According to r2SCAN+U, monoclinic Ni5Zn4Te3O18 in C2/c, No. 15 has a formation energy of -1.39 eV/atom. According to MACE-MPA-0 (machine-learned potential), orthorhombic AlCuNb in Imma, No. 74 has a formation energy of -0.33 eV/atom. According to r2SCAN+rVV10, tetragonal Ag2K2Br5 in P4/mmm, No. 123 has a formation energy of -1.06 eV/atom. At the r2SCAN+U level, K2MnV2O7 in P-421m shows a formation energy of -2.39 eV/atom. According to DFT-LDA, trigonal Ga6N2P3As in P3m1, No. 156 (remark: doubtful: it includes the strain energy of another functional's geometry) has a formation energy of -0.32 eV/atom. At the r2SCAN meta-GGA level, monoclinic Ga3Ti4Y2C3 in C2/c, No. 15 shows a formation energy of -0.83 eV/atom. According to r2SCAN meta-GGA, cubic PaBiCs2O6 in Fm-3m, No. 225 has a formation energy of -2.25 eV/atom. According to r2SCAN meta-GGA, monoclinic CdGeO3 in C2/c, No. 15 has a formation energy of -1.64 eV/atom.